Simulation summary

[r²SCAN + spin-orbit coupling] Ga2AlAsTe3 (No. 8), positive charge carriers (holes) (remark: The undoped crystal's own electrons and holes change the coefficient by 10 μV/K or more up to 10¹⁹ per cm³ at 600 K and up to 10¹⁹ at 900 K, and the second set's often at heavier doping and lower temperature too. Those values, of which some even have their sign reversed, hang on the gap, and on giving electrons and holes the same relaxation time. r2SCAN usually makes a gap too narrow. HSE06 gives these bands a gap of 0.75 eV): highest power factor over relaxation time (300 K) = 8.8 ×10¹⁰ W/(m K² s), highest power factor over relaxation time (600 K) = 20 ×10¹⁰ W/(m K² s), highest power factor over relaxation time (900 K) = 28 ×10¹⁰ W/(m K² s)
[r²SCAN + spin-orbit coupling] AgAsSe2 (No. 166), positive charge carriers (holes) (remark: The undoped crystal's own electrons and holes change the coefficient by 10 μV/K or more up to 10¹⁹ per cm³ at 300 K, up to 10²⁰ at 600 K and up to 10²⁰ at 900 K, and the second set's often at heavier doping and lower temperature too. Those values, of which some even have their sign reversed, hang on the gap, and on giving electrons and holes the same relaxation time. r2SCAN usually makes a gap too narrow. HSE06 gives these bands a gap of 0.36 eV): highest power factor over relaxation time (300 K) = 64 ×10¹⁰ W/(m K² s), highest power factor over relaxation time (600 K) = 150 ×10¹⁰ W/(m K² s), highest power factor over relaxation time (900 K) = 200 ×10¹⁰ W/(m K² s)
[r²SCAN + spin-orbit coupling] LaTiTaO6 (No. 5), positive charge carriers (holes): highest power factor over relaxation time (300 K) = 8.9 ×10¹⁰ W/(m K² s), highest power factor over relaxation time (600 K) = 16 ×10¹⁰ W/(m K² s), highest power factor over relaxation time (900 K) = 18 ×10¹⁰ W/(m K² s)
[HSE06 + spin-orbit coupling] Li5ReN4 (No. 59), n-type conduction: highest power factor over relaxation time (300 K) = 6.3 ×10¹⁰ W/(m K² s), highest power factor over relaxation time (600 K) = 18 ×10¹⁰ W/(m K² s), highest power factor over relaxation time (900 K) = 27 ×10¹⁰ W/(m K² s)